With DFT-r2SCAN, we obtain for the lanthanum copper silicide La₂Cu₂Si in Cmmm, orthorhombic a convex hull distance ΔE_hull of 103 meV per atom, a cohesive energy of the solid of 4.44 eV/atom, an electronic density of states at the Fermi level N(E_F) of 0.60 per eV per atom, a Sommerfeld parameter γ from the bare DOS at E_F of 7.05 mJ/(mol K²) and a crystal density of 6.52 g/cm3.
With r2SCAN+rVV10, we obtain for NaAg2PtCl8 in P2/m a convex hull distance ΔE_hull of 29 meV per atom, a cohesive energy of the solid of 2.91 eV/atom, an electronic density of states at the Fermi level N(E_F) of 0.18 per eV per atom, a Sommerfeld parameter γ from the bare DOS at E_F of 5.0 mJ/(mol K²), a crystal density of 4.28 g/cm3 and an E_form (SOC) of -0.906 eV/atom.
With DFT-r2SCAN, we obtain for Li₂PtF₆ (lithium hexafluoroplatinate(IV)) in P4₂/mnm, tetragonal an isochoric molar heat capacity at 50 K of 28.8 J/(mol K), an isochoric molar heat capacity at 100 K of 76.5 J/(mol K), an isochoric molar heat capacity at 200 K of 146.7 J/(mol K), an isochoric molar heat capacity at 298 K of 180.0 J/(mol K), an isochoric molar heat capacity at 600 K of 211.5 J/(mol K) and an isochoric molar heat capacity at 1000 K of 219.6 J/(mol K).
Calculations on NbV2P in Cmcm (-1% biaxial strain in the (001) plane) with PBEsol+DMFT yield a Sommerfeld coefficient of 5.828 mJ/(mol K²).